Be2SnSiAs4 [I-4] by Boltzmann equation in r2SCAN → fraction of the phonon thermal conductivity carried by interband tunneling at 300 K (r2SCAN BTE) 0.13 %, κL anisotropy (max/min) at 300 K from the r²SCAN phonon BTE 1.23, κ_lat along the lowest-conductivity axis (T = 300 K, BTE, r²SCAN) 30.08 W/(m·K), mean phonon Γ/ω (r2SCAN, 300 K) 0.3 %, isotropic average of the lattice thermal conductivity at 300 K at the r2SCAN level 34.74 W/(m·K)
Ba3 Ni1 O5 [I4/mcm, no. 140] by r²SCAN → G-modulus 35 GPa, Young's modulus (Y) 92 GPa